Calculated properties

Ag2AuSn (Pm, no. 6); MACE-MPA-0 (machine-learned potential); conventional cell volume (Z = 2): 156.2 Å³
SrRu2P2 (I4/mmm, no. 139); PET-OMAD-S (machine-learned potential); volume of the conventional unit cell (Z = 2): 177.0 Å³
defect chalcopyrite cadmium indium selenide; PET-MAD-S 1.6+D3(BJ) (machine-learned potential); volume of the conventional unit cell: 399.5 Å³; number of atoms in the cell: 14
FeNi2O4 (Fd-3m, no. 227); DFT-PBEsol (remark: doubtful); cell volume V (56 atoms): 510.7 Å³
Ta3Mn3Co3Al2Ga (Imm2, no. 44); MACE-MPA-0 (machine-learned potential); unit cell volume: 316.3 Å³; number of atoms in the cell: 24
Cr2Ga3Si (P2); DFT (r2SCAN); conventional cell volume (Z = 12): 1122 Å³; volume per atom: 15.58 Å³
Hf2W (Cmmm); DFT-PBEsol; volume of the unit cell (12 atoms): 227.3 Å³
1T-vanadium(IV) selenide; r2SCAN+rVV10; unit cell volume (Z = 1): 61.59 Å³
Cu (Fm-3m); r2SCAN+D3(BJ)-ATM; cell volume (4 atoms): 45.20 Å³
titanium orthosilicate (TiSiO4) (C2, no. 5); DFT-PBEsol; unit cell volume: 492.0 Å³; number of atoms in the cell: 24
Na (Im-3m); HSE06+D3; volume of the unit cell: 66.52 Å³; number of atoms in the cell: 2; volume per atom: 33.26 Å³
Zn5Cd3S2Se4Te2 (Cm, no. 8); hybrid DFT (HSE06); unit cell volume: 826.6 Å³; number of formula units Z: 2; volume per atom: 25.83 Å³
Ni3Ag3Ga2 (Pmmm, no. 47); hybrid DFT (HSE06); volume of the unit cell: 111.7 Å³; number of formula units Z: 1
Ga3SbN4 (Amm2, no. 38); MACE-MPA-0 (machine-learned potential); volume of the unit cell (16 atoms): 218.8 Å³; volume per atom: 13.68 Å³
NiSn8 (P-62m, no. 189); AM05; unit-cell volume (Z = 1): 221.6 Å³
scheelite-type SrZnF4; DFT-PBE; volume of the unit cell: 362.9 Å³; number of atoms in the cell: 24
LiN (P4/mmm); DFT (r2SCAN); unit cell volume: 42.36 Å³; number of atoms in the cell: 4
ScIrO4 (P2_1/c, no. 14); DFT (r2SCAN); cell volume (24 atoms): 268.1 Å³
TiNi6Pt4ZnAl8 (P-6m2, no. 187); DFT (r2SCAN); unit cell volume (Z = 1): 266.8 Å³
Ag2InAs (Pmm2, no. 25); r2SCAN+rVV10; unit-cell volume (Z = 4): 361.0 Å³
alpha-silver gallate (R-3m, no. 166); DFT (r2SCAN); conventional cell volume (hexagonal axes): 143.6 Å³; number of formula units Z: 3
K2TaNbO6 (P4/mmm); rev-vdW-DF2; conventional cell volume: 128.5 Å³; number of atoms in the cell: 10
SrZrRu3Sn2 (P4/nmm, no. 129); r2SCAN+rVV10; unit cell volume: 283.5 Å³; number of atoms in the cell: 14
FeNiPt6 (I4/mmm, no. 139); DFT-PBEsol; cell volume: 225.5 Å³; number of atoms in the cell: 16